{"compound": "Be8Ta3Zr", "space_group": "Fmmm", "method": "HSE06 hybrid DFT", "volume of the conventional unit cell [Å³]": 565.9, "number of formula units Z": 4}
{"compound": "Br6KV", "space_group": "F-43m", "method": "PET-OMat-S (machine-learned potential)", "unit cell volume (Z = 4) [Å³]": 1151}
{"compound": "Al2Ni8P", "space_group": "Immm", "method": "r2SCAN meta-GGA", "cell volume (Z = 2) [Å³]": 246.2}
{"compound": "AlAs6Ga4Y", "space_group": "P3m1", "method": "MACE-MPA-0 (machine-learned potential)", "unit-cell volume (Z = 1) [Å³]": 302.3}
{"compound": "NaNbO3", "space_group": "P4mm", "method": "AM05", "unit-cell volume (Z = 1) [Å³]": 62.45}
{"compound": "AlPtZr", "space_group": "P-62m", "method": "GGA-PBEsol", "cell volume (Z = 3) [Å³]": 157.0}
{"compound": "delafossite CuO2Y", "space_group": "R-3m", "method": "r2SCAN meta-GGA", "conventional cell volume (hexagonal axes) [Å³]": 183.8, "number of atoms in the cell": 12}
{"compound": "C3In2N6", "space_group": "Pnnm", "method": "r2SCAN meta-GGA", "volume of the conventional unit cell [Å³]": 603.2, "number of formula units Z": 4}
{"compound": "CdZn3S4", "space_group": "Pm", "method": "Stillinger-Weber (force field)", "conventional cell volume (8 atoms) [Å³]": 168.1}
{"compound": "S2SeSn3", "space_group": "P-3m1", "method": "GGA-PBEsol", "unit cell volume (6 atoms) [Å³]": 147.2}
{"compound": "HKS", "space_group": "I4/m", "method": "PET-OMat-S (machine-learned potential)", "volume of the unit cell [Å³]": 508.8, "number of atoms in the cell": 24}
{"compound": "Au2BiInSc2", "space_group": "I-42d", "method": "GGA-PBE", "cell volume [Å³]": 577.0, "number of atoms in the cell": 24}
{"compound": "C2Ge2Ta3Ti", "space_group": "P3m1", "method": "DFT-LDA", "cell volume (8 atoms) [Å³]": 107.3}
{"compound": "F6MgSn", "space_group": "Fm-3m", "method": "r2SCAN meta-GGA", "unit cell volume (Z = 4) [Å³]": 489.0}
{"compound": "Ge2SnTe3", "space_group": "Cm", "method": "r2SCAN meta-GGA", "conventional cell volume (12 atoms) [Å³]": 359.6}
{"compound": "ClLaS", "space_group": "Pnma", "method": "HSE06 hybrid DFT", "volume of the unit cell [Å³]": 286.2, "number of formula units Z": 4}
{"compound": "Mg3Se2SnTe2", "space_group": "P4/mmm", "method": "r2SCAN meta-GGA", "unit cell volume [Å³]": 203.2, "number of atoms in the cell": 8}
{"compound": "Cu3MgO4", "space_group": "P3m1", "method": "BLYP", "conventional cell volume [Å³]": 97.71, "number of formula units Z": 1, "volume per atom [Å³]": 12.21}
{"compound": "SiSSe", "space_group": "Pm", "method": "rev-vdW-DF2", "cell volume (6 atoms) [Å³]": 138.0}
{"compound": "Li3Rh2Ru4Si3", "space_group": "I4/mmm", "method": "r2SCAN meta-GGA", "cell volume [Å³]": 286.3, "number of atoms in the cell": 24, "volume per atom [Å³]": 11.93}
{"compound": "CoRh", "space_group": "R-3m", "method": "GGA-PBE", "unit cell volume (hexagonal axes) [Å³]": 76.80, "number of atoms in the cell": 6}
{"compound": "N4TiZr2", "space_group": "Pnma", "method": "r2SCAN meta-GGA", "unit cell volume (Z = 4) [Å³]": 325.6}
{"compound": "NbW", "space_group": "Cmmm", "method": "CHGNet 0.3.0 (machine-learned potential)", "cell volume V [Å³]": 68.40, "number of atoms in the cell": 4, "volume per atom [Å³]": 17.10}
{"compound": "Al6Au6Ti", "space_group": "Immm", "method": "r2SCAN meta-GGA", "cell volume (26 atoms) [Å³]": 451.5, "volume per atom [Å³]": 17.37}